Calculated properties

Fe4Ni3PtSi16 (No. 123) / r2SCAN meta-GGA / bulk modulus K: 187 GPa
PtS2 monolayer supported on Mg(0001) / r2SCAN+rVV10 (remark: the sheet didn't stay whole) / unrelaxed W_sep: 1.32 J/m2 / interfacial spacing: 2.10 angstrom / contact work function: 3.74 eV
Ca3CuAu (C2/m) / r2SCAN meta-GGA / theoretical Eg^SOC: 0.00 eV
Ni3Fe4(PO4)6 (No. 2) / r2SCAN+U / bulk modulus K: 119 GPa
KPuCl6 (No. 12) / r2SCAN+rVV10 / Pu–Cl nearest-neighbor distance: 2.51 angstrom / K–Cl nearest-neighbor distance: 3.34 angstrom
BaCuSn3 (I4mm) / GGA-PBEsol (remark: without LO-TO splitting) / top zone-centre optical mode: 179 cm^-1
cubic copper nitride, (110) in-plane biaxial strain of -1.6% / LC-ωPBE / theoretical Eg: 4.71 eV; vs expt.: unstrained Cu3N (anti-ReO3, Pm-3m): optical gap = 1.92 eV (UV-vis absorption)
YB12 (yttrium dodecaboride) (No. 225), Si as a dilute alloying solute / r2SCAN meta-GGA (remark: it replaces B) / dissolution energy at saturation: 1.69 eV / volume change of the host lattice: 8.4 Å³ per solute atom / vacancy–solute binding energy at the most strongly binding neighbor site: 1.87 eV